Simulation summary

Sr₂CaO₃ [Fddd, no. 70] by DFT-r2SCAN => electronic permittivity 3.53, ionic permittivity 13.6, refractive index 1.88, birefringence 0.002, reflectance below the gap 0.093, electronic polarisability 10.5 Å³ per formula unit
alpha′-Ga₂S₃ [Cc, no. 9] by DFT-r2SCAN => electronic permittivity 5.57, ionic permittivity 3.51, refractive index 2.36, birefringence 0.044, reflectance below the gap 0.164, electronic polarisability 15.7 Å³ per formula unit; vs experiment: size of the birefringence = 0.0239 (β, monoclinic, single crystal); Ga2S3 (γ, F-43m): electronic permittivity = 5.8 (298 K, infrared reflectivity)
NaH2AsO4·H2O [P21/m] by r2SCAN and r2SCAN+rVV10 => electronic permittivity 2.40, ionic permittivity 3.15, refractive index 1.55, birefringence 0.035, reflectance below the gap 0.047, electronic polarisability 8.40 Å³ per formula unit; vs experiment: NaH2AsO4(H2O) (phase not stated): refractive index = 1.5535 (single listed value)
La₂GeS₅ [P2₁/c, no. 14] by DFT-HSE06 => electronic permittivity 6.17, refractive index 2.48, birefringence 0.104, reflectance below the gap 0.181, electronic polarisability 29.0 Å³ per formula unit
Al₂Se₃ [Cc, no. 9] by DFT-HSE06 => electronic permittivity 5.46, refractive index 2.34, birefringence 0.031, reflectance below the gap 0.160, electronic polarisability 17.6 Å³ per formula unit
Cs₃AlGe₂O₇ [C2/c, no. 15] by DFT-r2SCAN => electronic permittivity 2.71, ionic permittivity 4.64, refractive index 1.65, birefringence 0.024, reflectance below the gap 0.060, electronic polarisability 22.3 Å³ per formula unit
AgGaSnS₄ [I4̄, no. 82] by r2SCANh => electronic permittivity 5.57, lowest optical vibration at Γ 56 cm⁻¹, highest vibration at Γ, with the longitudinal shift 386 cm⁻¹
NaErTi₂O₆ [Pmn2₁, no. 31] by DFT-r2SCAN => electronic permittivity 5.52